Simulation summary

With r2SCAN+U and HSE06, we obtain for DyMoO₆Sr₂ in P2₁/c, monoclinic an electronic permittivity of 4.48, an ionic permittivity of 22.8, a refractive index of 2.12, a birefringence of 0.032, a reflectance below the gap of 0.128 and an electronic polarisability of 17.8 Å³ per formula unit.

With HSE06, we obtain for MgScO(BO3) in Pmc21 an electronic permittivity of 3.15, a refractive index of 1.77, a birefringence of 0.061, a reflectance below the gap of 0.078 and an electronic polarisability of 7.14 Å³ per formula unit.

With HSE06, we obtain for anhydrite-type sodium perchlorate an electronic permittivity of 2.14, a refractive index of 1.46, a birefringence of 0.015, a reflectance below the gap of 0.035 and an electronic polarisability of 5.20 Å³ per formula unit. Experiment gives it a refractive index of 1.46 (at 589 nm, single value) and a size of the birefringence of 0.012.

With HSE06, on the structure from r2SCAN, we obtain for Gd₂O₅Zr in Cmcm, orthorhombic an electronic permittivity of 3.54.